[PBEsol+DMFT at 600 K with a fixed double counting] hexagonal TiNb4Te2Se6 (#194), double counting: fixed, kelvin: 600: magnetic-ion share of the DMFT DOS at the gap edge where that share is smaller (0 if gapless or if a wide band sets the gap) = 0.00 %
[PBEsol+DMFT at 600 K with a fixed double counting] trigonal TiVGeC (#164), double counting: fixed, bands: pbesol, kelvin: 600: magnetic-ion share of the DMFT DOS at the gap edge where that share is smaller (0 if gapless or if a wide band sets the gap) = 0.00 %
[r²SCAN+DMFT at 600 K with a fixed double counting] hexagonal Li2NiN (#191), double counting: fixed, bands: r2scan, kelvin: 600: magnetic-ion share of the DMFT DOS at the gap edge where that share is smaller (0 if gapless or if a wide band sets the gap) = 0.00 %
[PBEsol+DMFT at 600 K with a fixed double counting] orthorhombic W3CrPt8 (#69), double counting: fixed, bands: pbesol, kelvin: 600: magnetic-ion share of the DMFT DOS at the gap edge where that share is smaller (0 if gapless or if a wide band sets the gap) = 0.00 %
[r²SCAN+DMFT at 600 K with a fixed double counting] orthorhombic La3Ru (#62): magnetic-ion share of the DMFT DOS at the gap edge where that share is smaller (0 if gapless or if a wide band sets the gap) = 0.00 %
[PBEsol+DMFT at 600 K with a fixed double counting] cubic Pd3Bi2S2 (#199): magnetic-ion share of the DMFT DOS at the gap edge where that share is smaller (0 if gapless or if a wide band sets the gap) = 0.00 %
[PBEsol+DMFT at 600 K with a fixed double counting] orthorhombic HfMnAl (#38): magnetic-ion share of the DMFT DOS at the gap edge where that share is smaller (0 if gapless or if a wide band sets the gap) = 0.00 %, mean persistent Mn moment (DMFT) = 1.72 μB
[PBEsol+DMFT at 600 K with a fixed double counting] orthorhombic CrFe2P3 (#62), double counting: fixed, bands: pbesol, kelvin: 600: magnetic-ion share of the DMFT DOS at the gap edge where that share is smaller (0 if gapless or if a wide band sets the gap) = 0.00 %
[PBEsol+DMFT at 600 K with a fixed double counting] cubic Nb4Fe3CoSb4 (#215), double counting: fixed, bands: pbesol, kelvin: 600: magnetic-ion share of the DMFT DOS at the gap edge where that share is smaller (0 if gapless or if a wide band sets the gap) = 0.00 %
[PBEsol+DMFT at 600 K with a fixed double counting] hexagonal Co3GaSn2 (#191): magnetic-ion share of the DMFT DOS at the gap edge where that share is smaller (0 if gapless or if a wide band sets the gap) = 0.00 %
[r²SCAN+DMFT at 600 K with a fixed double counting] ScFeGe (P-62m): magnetic-ion share of the DMFT DOS at the gap edge where that share is smaller (0 if gapless or if a wide band sets the gap) = 0.00 %
[PBEsol+DMFT at 600 K with U = 3.8 eV and J = 0.53 eV] HfWN2 (Pnma), u: 3.8, j: 0.53, double counting: following, bands: pbesol, kelvin: 600: magnetic-ion share of the DMFT DOS at the gap edge where that share is smaller (0 if gapless or if a wide band sets the gap) = 0.00 %
[PBEsol+DMFT at 600 K with U = 2.1 eV and J = 0.48 eV] tetragonal Sr4Nb3O10 (#139), u: 2.1, j: 0.48, double counting: following, bands: pbesol, kelvin: 600: magnetic-ion share of the DMFT DOS at the gap edge where that share is smaller (0 if gapless or if a wide band sets the gap) = 0.00 %
[PBEsol+DMFT at 600 K] cubic TiV2O4 (#227): magnetic-ion share of the DMFT DOS at the gap edge where that share is smaller (0 if gapless or if a wide band sets the gap) = 25 %
[r²SCAN+DMFT at 600 K with a fixed double counting] tetragonal Fe4AlGeSi4 (#123), double counting: fixed, bands: r2scan, kelvin: 600: magnetic-ion share of the DMFT DOS at the gap edge where that share is smaller (0 if gapless or if a wide band sets the gap) = 0.00 %
[r²SCAN+DMFT at 600 K with a fixed double counting] cubic Fe3Al (triiron aluminide) (#225): magnetic-ion share of the DMFT DOS at the gap edge where that share is smaller (0 if gapless or if a wide band sets the gap) = 0.00 %, mean persistent Fe moment (DMFT) = 1.17 μB